{"formula": "In(SeO3)(OH)", "sg": "P-1", "xc": "DFT-r2SCAN", "first-neighbor distance r(H–O) [Å]": 0.97, "first-neighbor distance r(Se–O) [Å]": 1.67, "first-neighbor distance r(In–O) [Å]": 2.09}
{"formula": "Br6Cs2KTl", "sg": "Fm-3m, no. 225", "xc": "r2SCAN+rVV10", "first-neighbor distance r(Tl–Br) [Å]": 2.73, "first-neighbor distance r(K–Br) [Å]": 3.05, "first-neighbor distance r(Cs–Br) [Å]": 4.09}
{"formula": "Ac2TeS2", "sg": "P-3m1", "xc": "r2SCAN+rVV10", "first-neighbor distance r(Ac–S) [Å]": 2.93, "first-neighbor distance r(Ac–Te) [Å]": 3.53}
{"formula": "BaOSrTe", "sg": "Cmcm, no. 63", "xc": "r2SCAN+rVV10", "first-neighbor distance r(Sr–O) [Å]": 2.41, "first-neighbor distance r(Ba–O) [Å]": 2.54, "first-neighbor distance r(Sr–Te) [Å]": 3.40}
{"formula": "AuIn2Y3", "sg": "P4/mmm, no. 123", "xc": "DFT-r2SCAN", "first-neighbor distance r(Y–Au) [Å]": 3.09, "first-neighbor distance r(Y–In) [Å]": 3.28}
{"formula": "Cu3La3Si", "sg": "C2/m, no. 12", "xc": "DFT-r2SCAN", "first-neighbor distance r(Cu–Si) [Å]": 2.41, "Cu–Cu nearest-neighbor distance [Å]": 2.54, "first-neighbor distance r(La–Cu) [Å]": 2.99, "first-neighbor distance r(La–Si) [Å]": 3.13}
{"formula": "AlIr2Sc", "sg": "P4/mmm, no. 123", "xc": "DFT-r2SCAN", "first-neighbor distance r(Ir–Al) [Å]": 2.69, "first-neighbor distance r(Sc–Ir) [Å]": 2.69}
{"formula": "Al8Cu4Hf", "sg": "I4/mmm, no. 139", "xc": "DFT-r2SCAN", "Cu–Cu nearest-neighbor distance [Å]": 2.51, "first-neighbor distance r(Cu–Al) [Å]": 2.52, "first-neighbor distance r(Hf–Al) [Å]": 2.98}
{"formula": "Ca8Pd2Pt", "sg": "Cm, no. 8", "xc": "DFT-r2SCAN", "first-neighbor distance r(Ca–Pd) [Å]": 2.87, "first-neighbor distance r(Ca–Pt) [Å]": 2.96}
{"formula": "Al4Sn2Sr3", "sg": "P-62m, no. 189", "xc": "DFT-r2SCAN", "Al–Al nearest-neighbor distance [Å]": 2.89, "first-neighbor distance r(Al–Sn) [Å]": 3.03, "first-neighbor distance r(Sr–Al) [Å]": 3.16}
{"formula": "Ag4Ba3Ga2", "sg": "C2/m, no. 12", "xc": "DFT-r2SCAN", "first-neighbor distance r(Ag–Ga) [Å]": 2.65, "first-neighbor distance r(Ba–Ag) [Å]": 3.46}
{"formula": "CrMn2NpO8", "sg": "Cmm2, no. 35", "xc": "r2SCAN+U", "first-neighbor distance r(Mn–O) [Å]": 1.85, "first-neighbor distance r(Cr–O) [Å]": 1.92, "first-neighbor distance r(Np–O) [Å]": 2.01}